formula	space group	theory	result
HfBi2Sb	Cmc21	r²SCAN	conventional cell volume (16 atoms) 429.4 Å³
Pb3ZrHf2O9	Cm, #8	MACE-MPA-0 (machine-learned potential)	conventional cell volume (30 atoms) 446.5 Å³